Calculated properties

NaTl-type LiIn by optB88-vdW → cell volume (16 atoms) 331.6 Å³, volume per atom 20.73 Å³